Calculated properties

Calculations on orthorhombic TaRuRhPd in Pmmm with DFT-r2SCAN yield an interband ε2 (0.5 eV) of 36, an interband ε2 (0.75 eV) of 37, an interband ε2 (1 eV) of 37, an interband ε2 (1.25 eV) of 32, an interband ε2 (1.5 eV) of 29 and an interband ε2 (2 eV) of 45.
Calculations on amorphous Si₀.₁₈₆C₀.₅₅₈N₀.₂₅₆:H (14 at.% H, ρ = 2.307 g/cm³) with r²SCAN+rVV10 (remark: a learned potential made the glass; this method failed its lab check; its conductivities tend to be low) yield a Allen-Feldman thermal conductivity at 300 K of 1.15 W/(m K) and a thermal diffusivity at 300 K of 0.621 mm²/s.
With rev-vdW-DF2, we obtain for trigonal WVSTe₃ in P3m1 a volume of 23.3 Å³ per atom.
Calculations on hexagonal MgNb₄S₈ in P6₃/mmc with DFT-r2SCAN yield a resistivity times mean free path along worst axis of 273 ×10⁻¹⁶ Ω m² and a spin polarisation of current of 69 %.
With r²SCAN+rVV10 with HSE06 band edges, we obtain for hexagonal MoTe₂(0001) deposited on InSe(0001) (P6₃/mmc) a valence offset (film less substrate) of 0.54 eV and a conduction offset (film less substrate) of 0.62 eV.
With r²SCAN+rVV10, we obtain for amorphous Si₀.₇₃₃C₀.₂₆₇:H (14 at.% H, ρ = 2.222 g/cm³) (remark: a learned potential made the glass) a Cahill-Pohl minimum thermal conductivity at 300 K of 1.2 W/(m K), a Cahill-Pohl minimum thermal conductivity at high temperature of 1.5 W/(m K), a longitudinal speed of sound of 7.68 km/s and a transverse speed of sound of 4.75 km/s.
With DFT-r2SCAN, we obtain for La3Pd4Zn4 in C2/m an interband ε2 (0.5 eV) of 90, an interband ε2 (0.75 eV) of 53, an interband ε2 (1 eV) of 40, an interband ε2 (1.25 eV) of 28, an interband ε2 (1.5 eV) of 21 and an interband ε2 (2 eV) of 11.
Calculations on a dilute solid solution of vanadium in face-centered cubic Pt with DFT-r2SCAN (remark: it replaces Pt) yield a heat of solution from its element of -2.55 eV, a heat of solution at saturation of 0.09 eV and a change of volume of -2.6 Å³ per solute atom.
Calculations on tetragonal CuZn₄Ga in I4/mcm with DFT-r2SCAN yield a plasma frequency of 6.52 eV, a rms Fermi velocity of 9.58 ×10⁵ m/s, a resistivity times mean free path of 11.9 ×10⁻¹⁶ Ω m², a lowest plasma frequency of 6.26 eV, a highest plasma frequency of 6.65 eV and a resistivity times mean free path along best axis of 11.4 ×10⁻¹⁶ Ω m².
Calculations on tetragonal LaTaAsO in P4/nmm with DFT-r2SCAN yield an electrons per atom (filled shells, La 5d) of 1.4, a band centre from the Fermi level (filled shells, La 5d) of -3.84 eV, an electrons per atom (filled shells, La 4f) of 0.2, a band centre from the Fermi level (filled shells, La 4f) of -2.97 eV, an electrons per atom (filled shells, Ta 5d) of 4.0 and a band centre from the Fermi level (filled shells, Ta 5d) of -2.01 eV.
With r²SCAN with independent particles and G0W0's gap, where absorption reaches 1 per μm, we obtain for rynersonite (CaTa₂O₆) (r2SCAN-optimized structure) a computed optical gap of 5.70 eV. When CaTa2O6 (phase not stated) is measured, the band gap is 4.0 eV.
With r²SCAN+rVV10, we obtain for a (001)-oriented orthorhombic Cs₂Mg₃S₄ surface in Ibam a surface energy of 0.37 J/m².
Calculations on Al3B3N4As2 in P3m1 with PET-OMAD-S (machine-learned potential) yield a volume of 10.8 Å³ per atom.
Calculations on monoclinic LiGeTaO₅ in P2₁/c (temp. 300 K) with DFT-r2SCAN yield a lattice thermal conductivity within one 100 nm grain (a) of 5.3 W/(m K), a lattice thermal conductivity within one 100 nm grain (b) of 2.7 W/(m K) and a lattice thermal conductivity within one 100 nm grain (c) of 5.1 W/(m K).
Calculations on monoclinic SrNi₂S₄ in P2₁/m with r²SCAN+SOC (remark: The undoped crystal's own electrons and holes change the coefficient by 10 μV/K or more up to 10¹⁹ per cm³ at 600 K and up to 10²⁰ at 900 K, and the second set's often at heavier doping and lower temperature too. Those values, of which some even have their sign reversed, hang on the gap, and on giving electrons and holes the same relaxation time. r2SCAN usually makes a gap too narrow) yield a undoped conductivity over relaxation time (best conducting, 600 K) of 0.025 ×10¹⁸ per Ω m s, a undoped conductivity over relaxation time (best conducting, 900 K) of 0.40 ×10¹⁸ per Ω m s, a undoped conductivity over relaxation time (second, 600 K) of 0.011 ×10¹⁸ per Ω m s, a undoped conductivity over relaxation time (second, 900 K) of 0.18 ×10¹⁸ per Ω m s, a undoped conductivity over relaxation time (third, 600 K) of 0.011 ×10¹⁸ per Ω m s and a undoped conductivity over relaxation time (third, 900 K) of 0.17 ×10¹⁸ per Ω m s.
With DFT (LDA), we obtain for Au2Ag3 in R-3m a density of states within about 0.2 eV of the Fermi level of 0.268 states/eV per atom.